Experimental results

composition	Sommerfeld coefficient (experimental) [mJ/(mol K²)]
PrBa2Cu2.76Ga0.24O6.9 (linear term fitted below Pr magnetic ordering, 0.6 to 5 K)	168
Ba	2.72
HfMoNbTiZr (bcc)	28.8
Fe (Im-3m, α, corrected for lattice and spin-wave terms)	4.76
Sb	0.105
Dy5Ge2Si2 (Pnma, polycrystal, orthorhombic, fit below 10 K in the magnetically ordered state, lattice term fixed from Y5Ge2Si2)	155.98
U (α)	9.6
Sn	1.84
Ag (Fm-3m, fcc)	0.65
Hf (hex)	2.16
Cr	1.51
Sn (rough value)	1.84